Formula  Space group  Theory  Magnetization M [μB/atom]
CsLiHgS2  Cmme  r²SCAN+rVV10  0.0
Mg$_{2}$MnSbN  P4/mmm, no. 123  r²SCAN  0.0